First-principles data

1. Ba2TiO4 [P21/c]: DFT-r2SCAN highest lattice vibrational frequency 823 1/cm, ωLO,max at Γ 823 1/cm, mean phonon frequency 286 1/cm, equivalent Debye temperature for the first phonon frequency moment 549 K, max. phononic bandgap width 280 1/cm, energy of zero-point lattice vibrations 53.2 meV/atom
2. GdCuO₂ [No. 194]: DFT-r2SCAN highest lattice vibrational frequency 726 1/cm, mean phonon frequency 283 1/cm, equivalent Debye temperature for the first phonon frequency moment 544 K, max. phononic bandgap width 137 1/cm, energy of zero-point lattice vibrations 52.7 meV/atom, heat capacity per unit mass at constant volume and 298 K 0.326 J/g·K